Calculated properties

Cs2InNpBr6 (Pmmn) | r2SCAN+U | net moment: 4.0 μB per formula unit
Chevrel phase CaMo$_6$S$_8$ | r²SCAN | magnetic moment: 0.00 μB/formula unit